First-principles data

Task: estimate the DFT (r2SCAN) result for TlCl (space group Pm-3m).
Answer: highest phonon at Γ with LO-TO splitting 161 cm⁻¹ and LO phonon at Γ 161 cm⁻¹
Measurements on it find a zone-centre LO phonon of 158 cm⁻¹ (infrared reflectivity oscillator fit).